Within LDA, cubic lead metasilicate (Pm-3m, #221) is found to have a lowest zone-centre optic mode frequency (negative when imaginary) of 150.0 cm^-1, an ε∞ (isotropic average) of 5.905, a directionally averaged long-wavelength refractive index of 2.430 and a birefringence Δn (ne − no) of 0.000. As measured, PbSiO3 (alamosite, P2/c) has a size of the birefringence of 0.021 (single crystal, at 589 nm). As measured, PbSiO3 (monoclinic) has a refractive index of 1.961 (at 589 nm, single value). Within r2SCAN, tetragonal GaAl4Ni (P4/mmm, #123) is found to have a lowest zone-centre optic mode frequency (negative when imaginary) of 154.3 cm^-1. tetragonal GaPt2Sc3 (P4/mmm, #123) was studied in PBEsol, where its lowest zone-centre optic mode frequency (negative when imaginary) equals 68.38 cm^-1. Within PBEsol, rhombohedral ordered Mg0.4Zn0.6S (R3m, #160) is found to have a lowest zone-centre optic mode frequency (negative when imaginary) of 45.32 cm^-1, an ε∞ (isotropic average) of 5.243, a directionally averaged long-wavelength refractive index of 2.290 and a birefringence Δn (ne − no) of -0.033. Cu3Au-type CdPt3 (biaxial ε∥ = -1.6%, (001) plane) was studied in GAM, where its lowest zone-centre optic mode frequency (negative when imaginary) equals 119.9 cm^-1. Zr3AlSe (Cmcm) was studied in PBEsol, where its lowest zone-centre optic mode frequency (negative when imaginary) equals 69.05 cm^-1. tetragonal ordered KLiSe0.5Te0.5 (P4mm, #99) (uniaxial strain ε = -2.4% along [110]) was studied in HSE06, where its lowest zone-centre optic mode frequency (negative when imaginary) equals 79.10 cm^-1. CuTaO3 (R-3c) was studied in r2SCAN, where its lowest zone-centre optic mode frequency (negative when imaginary) equals 37.26 cm^-1. Within r2SCAN+D3(BJ), rhombohedral hexabromodisilane (R-3, #148) is found to have a lowest zone-centre optic mode frequency (negative when imaginary) of 28.16 cm^-1. Within r2SCAN, trigonal TiLiCsF6 (P312, #149) is found to have a lowest zone-centre optic mode frequency (negative when imaginary) of 50.09 cm^-1, an ε∞ (isotropic average) of 2.105, a directionally averaged long-wavelength refractive index of 1.451 and a birefringence Δn (ne − no) of 0.003. Within r2SCAN, Zr2AgAuZn2 (P-6m2) (at 5 GPa) is found to have a lowest zone-centre optic mode frequency (negative when imaginary) of 86.85 cm^-1. orthorhombic Zr4Sn3HfN2 (Fmmm, #69) (at the lattice parameters of HfTi3Zr4N2) was studied in PBEsol, where its lowest zone-centre optic mode frequency (negative when imaginary) equals -49.60 cm^-1. tetragonal CrNb3 (P4/mmm, #123) was studied in PBEsol, where its lowest zone-centre optic mode frequency (negative when imaginary) equals 115.5 cm^-1. Within r2SCAN, orthorhombic bismuth metasilicate (Cmc21, #36) (-1.5% biaxial (100) strain at constant perpendicular cell length) is found to have a lowest zone-centre optic mode frequency (negative when imaginary) of 58.22 cm^-1, an ε∞ (isotropic average) of 4.610 and a directionally averaged long-wavelength refractive index of 2.147. Within r2SCAN, monoclinic ordered SrNiRuSi1.5Ge0.5 (C2, #5) (biaxial ε∥ = -1.5%, (001) plane) is found to have a lowest zone-centre optic mode frequency (negative when imaginary) of 119.4 cm^-1. Within PET-MAD-S 1.6 (machine-learned potential), tetragonal Hg2Mg2Ca (I4/mmm, #139) is found to have a lowest zone-centre optic mode frequency (negative when imaginary) of 52.82 cm^-1.